Within r2SCAN+rVV10, YSn2Bi [P4/mmm] is found to have an ε″ (interband, 3 eV) of 13 and an ε″ (interband, 5 eV) of 6.5.

Within r2SCAN, AgBa6Pd2 [P-31m] is found to have an ε″ (interband, 0.5 eV) of 31, an ε″ (interband, 0.75 eV) of 25, an ε″ (interband, 1 eV) of 23, an ε″ (interband, 1.25 eV) of 20, an ε″ (interband, 1.5 eV) of 17 and an ε″ (interband, 2 eV) of 7.1.

Sc3CuAu2In3 [P-62m] was studied in r2SCAN, where its ε″ (interband, 3 eV) equals 16 and its ε″ (interband, 5 eV) equals 8.6.

As2Se3Sn6Te [C2/m] was studied in r2SCAN+rVV10, where its ε″ (interband, 3 eV) equals 19 and its ε″ (interband, 5 eV) equals 3.5.

CoFeZr2 [Fm-3m] was studied in r2SCAN, where its ε″ (interband, 3 eV) equals 17 and its ε″ (interband, 5 eV) equals 12.

Within r2SCAN, Fe3Ti [Cmcm] is found to have an ε″ (interband, 0.5 eV) of 42, an ε″ (interband, 0.75 eV) of 32, an ε″ (interband, 1 eV) of 26, an ε″ (interband, 1.25 eV) of 25, an ε″ (interband, 1.5 eV) of 25 and an ε″ (interband, 2 eV) of 23.

Within r2SCAN, CGeLaRu2 [Cmcm] is found to have an ε″ (interband, 3 eV) of 16 and an ε″ (interband, 5 eV) of 7.9.

Within r2SCAN, Mg7Zn5 [C2/m] is found to have an ε″ (interband, 0.5 eV) of 129, an ε″ (interband, 0.75 eV) of 91, an ε″ (interband, 1 eV) of 53, an ε″ (interband, 1.25 eV) of 44, an ε″ (interband, 1.5 eV) of 53 and an ε″ (interband, 2 eV) of 25.

Within r2SCAN, BaMg3Rh2 [P6/mmm] is found to have an ε″ (interband, 3 eV) of 10 and an ε″ (interband, 5 eV) of 2.8.

Within r2SCAN, dizirconium carbide [R-3m] is found to have an ε″ (interband, 0.5 eV) of 24, an ε″ (interband, 0.75 eV) of 30, an ε″ (interband, 1 eV) of 32, an ε″ (interband, 1.25 eV) of 23, an ε″ (interband, 1.5 eV) of 21 and an ε″ (interband, 2 eV) of 12.

Within r2SCAN, Au2CuSc4Zn [R-3m] is found to have an ε″ (interband, 0.5 eV) of 81, an ε″ (interband, 0.75 eV) of 27, an ε″ (interband, 1 eV) of 11, an ε″ (interband, 1.25 eV) of 8.4, an ε″ (interband, 1.5 eV) of 8.0 and an ε″ (interband, 2 eV) of 7.4.

Within r2SCAN, Sr2Ru2P2N [C2/m] is found to have an ε″ (interband, 0.5 eV) of 30, an ε″ (interband, 0.75 eV) of 25, an ε″ (interband, 1 eV) of 21, an ε″ (interband, 1.25 eV) of 19, an ε″ (interband, 1.5 eV) of 16 and an ε″ (interband, 2 eV) of 13.

TlRa2SbO6 [Fm-3m] was studied in r2SCAN, where its ε″ (interband, 3 eV) equals 1.3 and its ε″ (interband, 5 eV) equals 2.1.

Within r2SCAN, CaCuNiSi [R3m] is found to have an ε″ (interband, 0.5 eV) of 66, an ε″ (interband, 0.75 eV) of 25, an ε″ (interband, 1 eV) of 11, an ε″ (interband, 1.25 eV) of 7.9, an ε″ (interband, 1.5 eV) of 11 and an ε″ (interband, 2 eV) of 8.1.

AsLa8P3S4 [R-3m] was studied in r2SCAN+rVV10, where its ε″ (interband, 3 eV) equals 5.4 and its ε″ (interband, 5 eV) equals 6.9.

Within r2SCAN, AlAu2Pd [Cmcm] is found to have an ε″ (interband, 3 eV) of 10 and an ε″ (interband, 5 eV) of 6.1.

Within r2SCAN, Ru3Y5 [I4/mcm] is found to have an ε″ (interband, 3 eV) of 17 and an ε″ (interband, 5 eV) of 5.1.

Ba3Ga2SiSn [Imm2] was studied in r2SCAN, where its ε″ (interband, 0.5 eV) equals 5.3, its ε″ (interband, 0.75 eV) equals 8.9, its ε″ (interband, 1 eV) equals 13, its ε″ (interband, 1.25 eV) equals 12, its ε″ (interband, 1.5 eV) equals 12 and its ε″ (interband, 2 eV) equals 14.

Hf5Ru4Al [P4/mmm] was studied in r2SCAN, where its ε″ (interband, 0.5 eV) equals 67, its ε″ (interband, 0.75 eV) equals 41, its ε″ (interband, 1 eV) equals 31, its ε″ (interband, 1.25 eV) equals 25, its ε″ (interband, 1.5 eV) equals 23 and its ε″ (interband, 2 eV) equals 23.

AuS2Te3Y6 [C2/m] was studied in r2SCAN+rVV10, where its ε″ (interband, 0.5 eV) equals 33, its ε″ (interband, 0.75 eV) equals 31, its ε″ (interband, 1 eV) equals 26, its ε″ (interband, 1.25 eV) equals 17, its ε″ (interband, 1.5 eV) equals 11 and its ε″ (interband, 2 eV) equals 7.5.

Within r2SCAN, Ga3LaRh2 [Cmcm] is found to have an ε″ (interband, 0.5 eV) of 46, an ε″ (interband, 0.75 eV) of 46, an ε″ (interband, 1 eV) of 38, an ε″ (interband, 1.25 eV) of 30, an ε″ (interband, 1.5 eV) of 24 and an ε″ (interband, 2 eV) of 15.

Ac4Ir2Rh [C2/m] was studied in r2SCAN, where its ε″ (interband, 0.5 eV) equals 23, its ε″ (interband, 0.75 eV) equals 18, its ε″ (interband, 1 eV) equals 18, its ε″ (interband, 1.25 eV) equals 21, its ε″ (interband, 1.5 eV) equals 19 and its ε″ (interband, 2 eV) equals 16.

La6PtZn5 [Cmmm] was studied in r2SCAN, where its ε″ (interband, 3 eV) equals 7.6 and its ε″ (interband, 5 eV) equals 8.8.

Within r2SCAN, HNiPTh [P4/nmm] is found to have an ε″ (interband, 3 eV) of 9.2 and an ε″ (interband, 5 eV) of 10.